Computed values

| Crystal | Space group | Functional | Remark | Most imaginary phonon frequency [cm-1] | Highest phonon frequency [cm-1] |
|---|---|---|---|---|---|
| RbCoFeF$_6$ | P$\bar{1}$ | r2SCAN+U | has imaginary modes | -40 | 604 |